Simulation summary

With MACE-MPA-0+D3(BJ) (machine-learned potential), we obtain for monoclinic InLiSe₃Zn (#8) a cell volume (Z = 2) of 294.6 Å³.
With r2SCAN meta-GGA, we obtain for ScTiCoNiAs2 (R3m) a cell volume (hexagonal axes, Z = 3) of 274.5 Å³.
With r2SCAN+rVV10, we obtain for monoclinic dicesium neptunyl tetrachloride (Cs₂NpO₂Cl₄) (#12) a cell volume of 505.4 Å³, a number of formula units Z of 2 and a volume per atom of 28.08 Å³.
With DFT (PBE), we obtain for monoclinic CoGePtSi (#6) a cell volume of 114.8 Å³ and a number of atoms in the cell of 8.
Calculations on cubic Cd₄SSe₃ (#215) with DFT (PBE) yield a cell volume (8 atoms) of 230.8 Å³ and a volume per atom of 28.85 Å³.
With HSE06 hybrid DFT, we obtain for cubic AgAuSn (#216) a cell volume (Z = 4) of 269.9 Å³ and a volume per atom of 22.49 Å³.
With r2SCAN+SOC, we obtain for orthorhombic PdPtRhSc (#47) a cell volume of 61.48 Å³, a number of atoms in the cell of 4 and a volume per atom of 15.37 Å³.
With DFT (PBEsol), we obtain for monoclinic GeHf₂O₈Ti (#8) a cell volume of 311.8 Å³, a number of formula units Z of 2 and a volume per atom of 12.99 Å³.
Calculations on Mo3Rh2Pt (P4/mmm) with HSE06 hybrid DFT yield a cell volume (6 atoms) of 86.80 Å³.
With r2SCAN meta-GGA, we obtain for orthorhombic GeMg₃P₄Rb₂ (#21) a cell volume of 514.5 Å³, a number of formula units Z of 2 and a volume per atom of 25.72 Å³.
With r2SCAN+D4, we obtain for hexagonal AlAsCl₇Li (#186) a cell volume of 558.2 Å³ and a number of formula units Z of 2.
With r2SCAN meta-GGA, we obtain for V2O5 (I4/mmm) a cell volume of 212.3 Å³ and a number of atoms in the cell of 14.